DFT results

We ran PBEsol on MgGa₂SiSb₄ (I4̄2m) and found that its average volume per atom is 29 Å³/atom.
We ran MACE-MPA-0 (machine-learned potential) on Hf₅Mn₄Cu (P4/mmm) (uniaxial strain ∥ [110]: +1.2%) and found that its average volume per atom is 16 Å³/atom.